{"formula": "BiIrO4(1 1 1) slab", "sg": "C2/c, #15", "xc": "r2SCAN", "surface energy [J/m2]": 0.94}
{"formula": "Nb5Ge3", "sg": "I4/mcm", "case": "(213) surface", "xc": "r²SCAN+rVV10", "surface energy [J/m2]": 2.31}
{"formula": "Zr8Tc(1 0 0) slab", "sg": "C2/m, #12", "xc": "r2SCAN", "surface energy [J/m2]": 1.70}
{"formula": "Pu2C3-type La2C3(3 3 2) slab", "xc": "r2SCAN", "surface energy [J/m2]": 0.98}
{"formula": "V3Tc3MnRu(11-26) slab", "sg": "R3m, #160", "xc": "r²SCAN+rVV10", "surface energy [J/m2]": 3.49}
{"formula": "CaMgZnP2(01-11) slab", "sg": "P3m1, #156", "xc": "r2SCAN", "surface energy [J/m2]": 0.60}
{"formula": "Sc2OS(10-10) slab", "sg": "P63/mmc, #194", "xc": "r²SCAN+rVV10", "surface energy [J/m2]": 1.37}
{"formula": "CsVTeO6", "sg": "Imma", "case": "(013) surface", "xc": "r2SCAN", "remark": "may be polar", "surface energy [J/m2]": 0.85}
{"formula": "Zr5Ge2As2(1 0 0) slab", "sg": "Cmce, #64", "xc": "r2SCAN", "surface energy [J/m2]": 1.11}
{"formula": "MoAl5(11-20) slab", "sg": "P6322, #182", "case": "3 Al termination above Mo2Al4", "xc": "r2SCAN", "surface energy [J/m2]": 1.54}
{"formula": "BaSO4(1 0 0) slab", "sg": "P-43m, #215", "xc": "r2SCAN", "surface energy [J/m2]": 0.39}
{"formula": "Sc2Mn3Al(2 0 1) slab", "sg": "C2, #5", "xc": "r2SCAN", "surface energy [J/m2]": 1.76}